[DFT-PBEsol] BaZnSi (space group P-6m2): volume of the unit cell = 76.98 Å³, number of formula units Z = 1
[DFT (r2SCAN)] Sr2UHfP4 (space group P2/m): volume of the unit cell (8 atoms) = 194.2 Å³
[r2SCAN+rVV10] MnGaAlTe3Se (space group P3m1): volume of the unit cell = 198.1 Å³, number of atoms in the cell = 7
[PBE+D3(BJ)] In6S2Se3Te4 (space group Cm): volume of the unit cell = 871.0 Å³, number of atoms in the cell = 30
[DFT-PBE] Ni2AlIn5 (space group P2/m): volume of the unit cell (8 atoms) = 164.9 Å³
[OFR2] cesium niobate (space group P4mm): volume of the unit cell = 88.16 Å³, number of atoms in the cell = 5, volume per atom = 17.63 Å³
[r2SCAN+rVV10] YZrAsS5 (space group P21): volume of the unit cell (16 atoms) = 328.2 Å³
[DFT-PBEsol] rhombohedral vanadium sesquioxide: volume of the unit cell (hexagonal axes) = 281.9 Å³, number of atoms in the cell = 30
[r2SCAN+rVV10] TlPbCuO2 (space group P-1): volume of the unit cell = 197.3 Å³, number of formula units Z = 2
[DFT-PBEsol] lithium zinc phosphide (space group P4/nmm): volume of the unit cell (Z = 2) = 93.69 Å³
[DFT (r2SCAN)] Sc3PdAl3Si2 (space group P-62m): volume of the unit cell = 153.6 Å³, number of formula units Z = 1, volume per atom = 17.06 Å³
[r2SCAN+rVV10] CuAlBrCl3 (space group P1): volume of the unit cell (6 atoms) = 147.1 Å³
[DFT-PBEsol] cubic lead hafnate: volume of the unit cell (Z = 1) = 70.17 Å³
[DFT (r2SCAN)] La2Ir5P3 (space group Ibam): volume of the unit cell = 697.2 Å³, number of atoms in the cell = 40, volume per atom = 17.43 Å³
[rev-vdW-DF2] rock-salt YN (space group Fm-3m): volume of the unit cell = 117.0 Å³, number of formula units Z = 4, volume per atom = 14.63 Å³
[DFT (r2SCAN)] Ce2SeS (space group P4/mmm): volume of the unit cell = 103.9 Å³, number of formula units Z = 1